Calculated properties

Formula	Symmetry	Theory	Isochoric heat capacity (50 K) [J/(mol K)]	Isochoric heat capacity (100 K) [J/(mol K)]	Isochoric heat capacity (200 K) [J/(mol K)]	Isochoric heat capacity (298 K) [J/(mol K)]	Isochoric heat capacity (600 K) [J/(mol K)]	Isochoric heat capacity (1000 K) [J/(mol K)]
Sr2ZnAsP	Cmc21	r2SCAN+rVV10	43.5	86.0	112.5	119.0	123.0	124.0
LaNiSi2	Cmcm, orthorhombic	r²SCAN	19.2	51.6	81.6	90.8	97.2	98.8
SrCl2·6H2O	P321, trigonal	r2SCAN+rVV10	63	145	244	296	368	414
Y2CrSbO7	Imma	r2SCAN+U	24	77	162	207	253	266
PrHo3S6	P21/m	r²SCAN	66	145	212	231	245	248
BaMn3(PO4)3	Imma	r2SCAN+U	51	141	256	325	418	450
La4MnOSe6	P63mc, hexagonal	r²SCAN	122	218	272	286	296	298
Ba2ZnAsN	P21/m, monoclinic	r2SCAN+rVV10	49.5	85.5	108.5	116.0	122.5	124.0
Nd3MnGaS7	P63, hexagonal	r²SCAN	77	170	251	276	293	298
CsCN5	P21/c, monoclinic	r²SCAN	39.2	59.5	78.4	95.2	135.8	157.5
BiCuOSe	P4/nmm, tetragonal	r²SCAN	40.4	66.4	86.0	92.8	98.0	99.2
CsCr5Se8	C2/m	r²SCAN	99	220	305	328	344	347